Calculated properties

With DFT (r2SCAN), we obtain for W2Mn3Si (P6_3/mmc, hexagonal) a colour CIELAB (L*) of 80, a colour CIELAB (a*) of 1, a colour CIELAB (b*) of 4 and a colour CIELAB (C*) of 4.